{"formula": "Sr₄Mg₅La", "sg": "P4/mmm, tetragonal", "xc": "HSE", "unit cell volume [Å³]": 359.5, "number of atoms in the cell": 10}
{"formula": "CuIn₂Cl₄", "sg": "C2/m, monoclinic", "xc": "rVV10", "unit cell volume [Å³]": 354.7, "number of formula units Z": 2}
{"formula": "CsRb2Co3F9", "sg": "C2", "xc": "PBE+U", "unit cell volume [Å³]": 498.0, "number of formula units Z": 2, "volume per atom [Å³]": 16.60}
{"formula": "C₆H₂₄Br₂N₄O₂", "sg": "P2₁/c, monoclinic", "xc": "r²SCAN+rVV10", "unit cell volume [Å³]": 655.9, "number of formula units Z": 2}